First-principles data

| compound | symmetry | functional | result |
|---|---|---|---|
| VRh | P4/mmm | r2SCAN+SOC | unit cell volume (2 atoms) 26.79 Å³ |
| Ba₂MgSb₂ | P3̄m1 | PET-OMat-S (machine-learned potential) | unit cell volume (5 atoms) 200.3 Å³; volume per atom 40.07 Å³ |
| Sr₂Pr₃Nb₃O₁₄ | C2 | r²SCAN | unit cell volume (Z = 2) 634.9 Å³ |
| InSbTe₃ | Cmc2₁ | r2SCAN+rVV10 | unit cell volume (Z = 4) 704.6 Å³ |
| Ta2TiGe2Si4 | C222 | PET-MAD-S 1.6 (machine-learned potential) | unit cell volume (Z = 2) 264.4 Å³ |
| Ca₂Pt₉Cu₂B₄ | P6/mmm | GGA-PBE | unit cell volume 276.9 Å³; number of atoms in the cell 17; volume per atom 16.29 Å³ |
| CsAuZnTe₂ | Cmme | vdW-DF-cx | unit cell volume (Z = 4) 668.1 Å³ |
| Ba₂CuO₂F₂ | I4/mmm | r²SCAN | unit cell volume 223.6 Å³; number of formula units Z 2 |
| LaCuN | P4/nmm | HSE | unit cell volume 103.5 Å³; number of atoms in the cell 6 |
| Rb₂LiYCl₆ | Fm3̄m | SevenNet-l3i5 (machine-learned potential) | unit cell volume 1151 Å³; number of formula units Z 4 |
| Mg₂TiRh₃ | P3̄m1 | r²SCAN | unit cell volume (Z = 1) 87.24 Å³ |
| RbNiI₃ | P6₃/mmc | GGA-PBE | unit cell volume 382.3 Å³; number of atoms in the cell 10 |